First-principles data

When NiWN2 in No. 194 is calculated with r²SCAN+rVV10, the formation energy is -0.39 eV per atom.
When LiCl3 in No. 12 is calculated with r²SCAN+rVV10, the formation energy is -1.10 eV per atom.
We ran r2SCAN on BiHfOF5 in P21/m and found that its formation energy is -3.21 eV per atom.
We ran PBE on Dy2Cr3Mn9Ge12 in P2 and found that its formation energy is -0.27 eV per atom.
We ran r2SCAN on half-Heusler HfNiSn in F-43m and found that its formation energy is -0.68 eV per atom.
When monoclinic arsenic selenide in No. 14 is calculated with r²SCAN+D4, the formation energy is -0.14 eV per atom. As measured, it has a formation enthalpy of -102.5 kJ/mol (monoclinic, 298.15 K).
We ran PBEsol on Heusler TaRu2Ga in No. 225 and found that its formation energy is -0.56 eV per atom.
We ran PBE on La3Ti4O12 in No. 204 and found that its formation energy is -3.25 eV per atom.